DFT results

Nb2PSe2 (space group P63/mmc); r²SCAN+rVV10, harmonic; upper edge divided by lower edge of the lowest-frequency gap in the r2SCAN phonon spectrum (set to 1 without a gap): 1.12; zero-point vibrational energy (ZPVE) from the r2SCAN meta-GGA: 38.7 meV/atom; r2SCAN phonon entropy Sph(298 K): 141.5 J/(mol K)
Hf2RhGe2 (space group P4/mbm); r2SCAN; energy above the ground-state hull: 33 meV/atom; energy of cohesion: 5.99 eV/atom; N(EF): 0.40 per eV per atom; γ_bare: 4.75 mJ/(mol K²); crystallographic density Dx: 11.78 g cm⁻³; E_form (SOC): -0.803 eV/atom
ZrVLi (space group P4/nmm), at 2.5 GPa; PBEsol+DMFT; Sommerfeld parameter γ: 6.942 mJ/(mol K²)
Zr2NiGe2 (space group C2/m); r2SCAN; energy above the ground-state hull: 18 meV/atom; energy of cohesion: 5.60 eV/atom; N(EF): 0.58 per eV per atom; γ_bare: 6.80 mJ/(mol K²); crystallographic density Dx: 7.62 g cm⁻³
Cu5Ge2 (space group Cmcm); r2SCAN; energy above the ground-state hull: 73 meV/atom; energy of cohesion: 3.82 eV/atom; N(EF): 0.34 per eV per atom; γ_bare: 5.53 mJ/(mol K²); crystallographic density Dx: 8.29 g cm⁻³
Sr3Rh2Sb3 (space group Cmcm); r²SCAN+rVV10; energy above the ground-state hull: 50 meV/atom; energy of cohesion: 4.15 eV/atom; N(EF): 0.58 per eV per atom; γ_bare: 10.96 mJ/(mol K²); crystallographic density Dx: 6.58 g cm⁻³; E_form (SOC): -0.913 eV/atom
Si2MoVN4 (space group P3m1); PBEsol+DMFT; Sommerfeld parameter γ: 8.472 mJ/(mol K²)
V2W2Al (space group C2/m); r2SCAN; energy of cohesion: 5.89 eV/atom; N(EF): 0.57 per eV per atom; γ_bare: 6.75 mJ/(mol K²); crystallographic density Dx: 11.2 g cm⁻³; E_form (SOC): -0.103 eV/atom
non-crystalline B2O3–CaO (37.9 mol% B2O3, 62.1 mol% CaO); r²SCAN+rVV10 (remark: a learned potential made the glass); vibrational contribution to the entropy at 300 K: 1.94 k_B per atom; phonon zero-point energy: 101 meV/atom
Sc2MnCu3 (space group P63/mmc); r2SCAN; energy above the ground-state hull: 40 meV/atom; energy of cohesion: 4.02 eV/atom; N(EF): 0.68 per eV per atom; γ_bare: 9.60 mJ/(mol K²); crystallographic density Dx: 6.02 g cm⁻³
Nb8Mo (space group I4/mmm); PBEsol+DMFT; Sommerfeld parameter γ: 30.573 mJ/(mol K²)
PdCuZn (space group I4mm), on the lattice of PdAuZn; PBEsol+DMFT; Sommerfeld parameter γ: 2.223 mJ/(mol K²)
amorphous Ni44P25Pt16Au15; r2SCAN (remark: a learned potential made the glass); vibrational contribution to the entropy at 300 K: 4.11 k_B per atom; phonon zero-point energy: 34.5 meV/atom
amorphous Ti39Hf37Zr24 oxide; r²SCAN+rVV10 (remark: a learned potential made the glass); vibrational contribution to the entropy at 300 K: 2.24 k_B per atom; phonon zero-point energy: 71.1 meV/atom
NaPr2IrO6 (space group P21/c); r2SCAN; isochoric molar heat capacity at 50 K: 38 J/(mol K); isochoric molar heat capacity at 100 K: 90 J/(mol K); isochoric molar heat capacity at 200 K: 164 J/(mol K); isochoric molar heat capacity at 298 K: 200 J/(mol K); isochoric molar heat capacity at 600 K: 235 J/(mol K); isochoric molar heat capacity at 1000 K: 244 J/(mol K)
K2CaAtO6 (space group Fm-3m); r2SCAN; energy above the ground-state hull: 74 meV/atom; N(EF): 0.54 per eV per atom; γ_bare: 12.6 mJ/(mol K²); crystallographic density Dx: 4.53 g cm⁻³; E_form (SOC): -1.270 eV/atom
Zr5Pb3Te (space group P63/mcm); r2SCAN; energy above the ground-state hull: 35 meV/atom; energy of cohesion: 4.85 eV/atom; N(EF): 0.29 per eV per atom; γ_bare: 6.21 mJ/(mol K²); crystallographic density Dx: 9.55 g cm⁻³; E_form (SOC): -0.503 eV/atom
hexagonal MgB2; PBEsol; S(298.15 K): 34.80 J/(mol K) [lab value: standard entropy 8.6 cal/(mol K) (298 K)]
Fe9Al2Si (space group P-3m1); PBEsol+DMFT; Sommerfeld parameter γ: 302.5 mJ/(mol K²)
Hf3TiC4 (space group Pmmm); r2SCAN; softest optical mode frequency at q = 0 (negative if unstable): 137.5 cm-1; αV/3 (300 K): 5.813 ppm/°C; Gruneisen gamma at 300 K: 1.697; constant-pressure heat capacity at 300 K: 150.16 J/(mol K); S(298.15 K): 146.16 J/(mol K)
CuInCrTe3 (space group P21/m); r²SCAN+rVV10; energy above the ground-state hull: 93 meV/atom; energy of cohesion: 3.29 eV/atom; N(EF): 0.33 per eV per atom; γ_bare: 4.68 mJ/(mol K²); crystallographic density Dx: 6.70 g cm⁻³; E_form (SOC): -0.278 eV/atom
Y5Ru2Rh (space group I4/mcm); r2SCAN; energy above the ground-state hull: 42 meV/atom; energy of cohesion: 5.25 eV/atom; N(EF): 0.53 per eV per atom; γ_bare: 10.00 mJ/(mol K²); crystallographic density Dx: 6.56 g cm⁻³
Sr2MnPdO6 (space group R-3); r²SCAN+U; isochoric molar heat capacity at 50 K: 33 J/(mol K); isochoric molar heat capacity at 100 K: 93 J/(mol K); isochoric molar heat capacity at 200 K: 169 J/(mol K); isochoric molar heat capacity at 298 K: 204 J/(mol K); isochoric molar heat capacity at 600 K: 236 J/(mol K); isochoric molar heat capacity at 1000 K: 244 J/(mol K)
V12Co (space group R-3m); r2SCAN; energy above the ground-state hull: 101 meV/atom; energy of cohesion: 4.62 eV/atom; N(EF): 0.81 per eV per atom; γ_bare: 24.8 mJ/(mol K²); crystallographic density Dx: 6.36 g cm⁻³